At the r2SCAN meta-GGA level, BaKLaO5Si (Ima2, #46) shows a net magnetization of 0.00 μB per atom.